{"compound": "SnIn2F6", "space_group": "C2/m, monoclinic", "method": "WC", "conventional cell volume [Å³]": 327.7, "number of atoms in the cell": 18}
{"compound": "RuTi4", "space_group": "P-1, triclinic", "method": "GGA-PBEsol", "conventional cell volume [Å³]": 77.60, "number of atoms in the cell": 5}